First-principles data

HSE06+SOC predicts that the interface of Al0.4375Ga0.5625As0.5Sb0.5 with GaAs0.375Sb0.625 (substrate: InP(001)) has a conduction band lineup (second layer measured from the first layer) of -0.344 eV, a valence band lineup (first layer measured from the second layer) of -0.350 eV, a computed energy gap of the first layer of 1.342 eV and a computed energy gap of the second layer of 0.648 eV.
r2SCAN+rVV10 predicts that Ba2MgSnS5 (barium magnesium tin sulfide) (space group Cmc21) has an a-axis electron effective mass of 0.18 mₑ, a me* along c of 0.34 mₑ and a b-axis electron effective mass of 0.68 mₑ.
r2SCAN, from the optical spectrum predicts that ScNi4In (space group F-43m) has an intraband plasma frequency of 3.51 eV.
r2SCAN+rVV10 predicts that CaGaAlSe4 (space group P4/nbm) (at 300 K) has a third-order anharmonic force in classically sampled thermal configurations as a percent of the harmonic force of 17, a percent of heat-carrying phonon scattering due to four-phonon processes of 10 and a percentage contribution of tunneling to thermal conductivity of 5.
r2SCAN with HSE06 band edges predicts that a H interstitial (H_i) in AgCuCdSiSe4 (space group I-4) (growth conditions giving the lowest defect formation energy) has an E_form (EF at midgap) of 1.57 eV.
r2SCAN+rVV10 gives C8H23Cl2N3V (space group Cc) a spontaneous magnetization of 0.033 T.
r2SCAN predicts that WMo5 intermetallic (space group Cmmm) has a bulk modulus K of 281 GPa.
r2SCAN+rVV10 gives amorphous Si67La28Al5 oxynitride with 19% N (remark: a learned potential made the glass) a specific heat capacity in the harmonic approximation at 100 K of 0.200 J/g·K, a specific heat capacity in the harmonic approximation at 150 K of 0.300 J/g·K, a specific heat capacity in the harmonic approximation at 200 K of 0.383 J/g·K, a specific heat capacity in the harmonic approximation at 250 K of 0.451 J/g·K, a specific heat capacity in the harmonic approximation at 300 K of 0.507 J/g·K and a specific heat capacity in the harmonic approximation at 400 K of 0.589 J/g·K.
r2SCAN-L gives TiHfCu2Ge4 (titanium hafnium copper germanide) (space group P4mm) (cell parameters taken from TiTaCu2Ge4) an average DOS within approximately ±0.2 eV of the Fermi level of 0.434 states/eV per atom.
r2SCAN gives Ca8RhIn2 intermetallic (space group C2/m) a ΔHf of -0.3 eV atom⁻¹.
r2SCAN gives Rb2NiPd2S4 (rubidium nickel palladium sulfide) (space group Fmmm) an E above hull of 0.0 meV atom⁻¹, a cohesive energy of 3.78 eV atom⁻¹ and a density of 4.33 g cm⁻³.
PBEsol gives Sr3CaBr8 (strontium calcium bromide) (space group I4/mmm) a static dielectric constant of 9.
HSE06 predicts that In8Ga24O47Te (space group P1) has a net spin moment of 0.0 μ_B/atom.
r2SCAN predicts that Zr4CoRh3 (space group Pm) has a ΔHf of -0.7 eV atom⁻¹.
r2SCAN predicts that Co3Ir on amorphous HfO2 (remark: a learned potential made the glass; this method failed a lab check: effective work function on HfO₂) has a WF_eff of 4.36 eV.
r2SCAN+D3(BJ) gives Sc2Sb2S3Te3 (space group R-3m) a density of 5.054 g cm⁻³, an average nearest-neighbour interatomic distance of 2.775 Å, a lattice parameter along the a axis of 3.964 Å, a lattice parameter c of 58.83 Å and an average Sc-site bond length (6 nearest neighbors) of 2.672 Å.
r2SCAN+rVV10 predicts that SrCaSb (strontium calcium antimonide) (space group I4/mmm) (at a temperature of 300 K) has an intragranular κ_lat along the a axis (grain size 100 nm) of 3.9 W m-1 K-1, a lattice contribution to the thermal conductivity along b within one grain of size 100 nm of 3.9 W m-1 K-1 and a c-axis lattice thermal conductivity of a single 100 nm grain of 1.9 W m-1 K-1.
an optimally tuned hybrid (PBE-based, with a spin-orbit correction) predicts that monoclinic zinc diarsenide has a computed difference between the minimum direct gap and the fundamental gap with the optimally tuned hybrid functional of 0.00 eV.
r2SCAN predicts that Ba2NiRuO6 (barium nickel ruthenium oxide) (space group Fm-3m) has a shear modulus of 69 GPa and a tensile modulus of 179 GPa.
r2SCAN gives MgTi4S8 (magnesium titanium sulfide) (space group C2/m) a partial DOS of Ti 3d states at EF per eV and Ti atom of 1.25 and a partial DOS of S 3p states at EF per eV and S atom of 0.11.
PBEsol gives BaNi3O4 (space group Cmmm) (on the lattice of BaCu3O4) a softest optical mode frequency at q = 0 (negative if unstable) of 79.46 cm-1.
r2SCAN gives the (110) surface of PtHg2 (space group P4/mmm) (ending in half a plane of Hg over Pt) an E_vac − EF of 4.2 eV.
r2SCAN gives D023 Cu3Zn (space group I4/mmm) a partial DOS of Cu 3d states at EF per eV and Cu atom of 0.073 and a partial DOS of Zn 3d states at EF per eV and Zn atom of 0.007.
r2SCAN+rVV10 gives TlYGeBr6 (space group P312) a magnitude of CQ(Ge) of 1.38 MHz, a highest NQR transition frequency for Ge of 0.230 MHz, an EFG tensor eigenvalue Vzz for Br of -13.3 ×10²¹ V/m², a quadrupole asymmetry parameter for bromine of 0.72, a magnitude of CQ(Br) of 99.3 MHz and a highest NQR transition frequency for Br of 53.8 MHz.
PBEsol gives Cd2Be3Te5 (cadmium beryllium telluride) (space group I-4m2) a ΔHf of -0.3 eV atom⁻¹.
r2SCAN gives NaCaBO3 (space group Pc) a net spin moment of 0.0 μ_B/atom.
r2SCAN+rVV10 shifted to the HSE06 gap gives C2H12Br4HgN2O (space group P21/m) an absorption threshold for vertical transitions at α = 1 μm⁻¹ of 3.61 eV, a computed absorption onset relative to the band gap of 0.04 eV, an absorption threshold for vertical transitions at α = 10 μm⁻¹ of 3.88 eV, a direct absorption coefficient at 589 nm of 0.00 per μm and an ideal PCE at 0.5 μm absorber thickness (direct transitions only) of 0.8 %.
r2SCAN+rVV10 gives a cubic Ag(110)/orthorhombic Cu2CdSiS4(010) stack (remark: this method failed a lab check: work of separation) an ideal work of separation of 0.824 J m⁻².
r2SCAN gives a (01-12) slab of Pb2LuTaO6 (lead lutetium tantalate) (space group R3) (remark: perhaps lowered by a distortion) an E_surf of 0.9 J m⁻².
r2SCAN gives Cs2PaF7 (space group C2/c) a net spin moment of 0.0 μ_B/atom.
r2SCAN predicts that MnFe14Ga intermetallic (space group Cmmm) has a shear modulus of 53 GPa.
r2SCAN, from the Fermi surface predicts that Ag3GeS4 (space group I-42m) has a mean plasma frequency of 2.18 eV.